First-principles data

Task: estimate the MEAM (force field) result for cubic Mn (manganese) (space group P4_132).
Answer: cell volume V 251.9 Å³ and number of atoms in the cell 20

Q: What does DFT (r2SCAN) give for tetragonal Li10O7Pd2 (space group I-4m2)?
A: The unit cell volume (Z = 2) is 338.6 Å³.

Task: estimate the DFT (r2SCAN) result for KClF4 (space group I4/mcm).
Answer: unit-cell volume (24 atoms) 399.8 Å³ and volume per atom 16.66 Å³

Q: What does PET-OMat-S+D3(BJ) (machine-learned potential) give for antifluorite potassium selenide?
A: The unit-cell volume (12 atoms) is 442.1 Å³.

Q: What does r2SCAN+SOC give for monoclinic NbPt2Si6W2 (space group Cm)?
A: The cell volume is 318.4 Å³ and the number of formula units Z is 2.

Task: estimate the DFT-PBEsol result for hexagonal CuLi2Sb (space group P6_3/mmc).
Answer: cell volume V 141.2 Å³, number of atoms in the cell 8 and volume per atom 17.65 Å³

Q: What does MACE-MPA-0 (machine-learned potential) give for monoclinic N2OZr2 (space group C2/m)?
A: The unit cell volume is 377.5 Å³, the number of atoms in the cell is 30 and the volume per atom is 12.58 Å³.

Q: What does DFT (r2SCAN) give for Nb2VC3 (space group P4/mmm)?
A: The cell volume V is 127.1 Å³, the number of atoms in the cell is 12 and the volume per atom is 10.59 Å³.